DFT results

orthorhombic RbSrPdF$_{6}$ [Imma] by r2SCAN → magnetic moment per formula unit 0.00 μB
Mg3Ti2BeB12 [P6mm] by r2SCAN → total spin moment per formula unit 0.00 μB
orthorhombic TiYAl$_{2}$O$_{6}$ [Imm2] by AM05 (remark: another spin order may be lower) → magnetic moment 1.0 μB per formula unit
cubic CaCoH$_{3}$ [Pm-3m] by r2SCAN → total magnetic moment 0.00 μB/formula unit
tetragonal Ta$_{4}$OsFe$_{3}$ [P4/mmm] by r²SCAN+rVV10 (remark: another spin order may be lower) → total magnetic moment 3.77 μB per formula unit
rutile iron(II) fluoride by r²SCAN+D3 (remark: D3 may have made this false; in its own antiferromagnetic order) → total spin moment per formula unit 0.00 μB
W2Re10C7 [R-3m] by r2SCAN → magnetic moment 0.00 μB per formula unit
orthorhombic SrPb$_{2}$S$_{3}$ [Immm] by r²SCAN+rVV10 → total spin moment per formula unit 0.00 μB
cubic AgInCr$_{4}$S$_{8}$ [F-43m] by r2SCAN → net moment per formula unit 12.00 μB
BaCo2Bi2O [P4/mmm] by PBE (remark: another spin order may be lower) → total magnetic moment 3.50 μB/formula unit
trigonal Sr$_{3}$CdPb$_{2}$ [P-3m1] by r2SCAN → magnetic moment 0.00 μB/formula unit
Rb2MnS2 [P42/mcm] by r2SCAN → total magnetic moment 0.00 μB/formula unit
Bi2MgMnSe4Br2 [C2/m] by r²SCAN+rVV10 → net moment per formula unit 0.00 μB
Li3Co2NiO6 [C2/m] by LDA (remark: another spin order may be lower) → net magnetic moment 1.01 μB/formula unit
FeNiGe [P-62m] by r2SCAN (remark: other calculations of this phase find no net moment) → net magnetic moment 2.56 μB/formula unit
orthorhombic Mo$_{7}$S$_{13}$ [Pmma] by r²SCAN+D4 → total spin moment 0.00 μB per formula unit